- BaHCl (P4/nmm): DFT-r2SCAN barium 5p occupation number per atom 6.0, Ba 5p-band center vs. VBM (occupied states) -11.24 eV, hydrogen 1s occupation number per atom 1.7, H 1s-band center vs. VBM (occupied states) -0.32 eV, chlorine 3p occupation number per atom 5.8, Cl 3p-band center vs. VBM (occupied states) -2.45 eV
- TiTe3O8 (Ia-3): DFT-r2SCAN oxygen 2p occupation number per atom 5.0, O 2p-band center vs. VBM (occupied states) -2.48 eV
- Cs2 F6 Lu1 Tl1 (#225): DFT-r2SCAN lutetium 5d occupation number per atom 1.1, Lu 5d-band center vs. VBM (occupied states) -3.48 eV, lutetium 4f occupation number per atom 14, Lu 4f-band center vs. VBM (occupied states) -1.29 eV, fluorine 2p occupation number per atom 5.7, F 2p-band center vs. VBM (occupied states) -2.96 eV
- B12 Be1 C2 (#166): DFT-r2SCAN boron 2p occupation number per atom 2.3, carbon 2p occupation number per atom 3.3, C 2p-band center vs. VBM (occupied states) -4.09 eV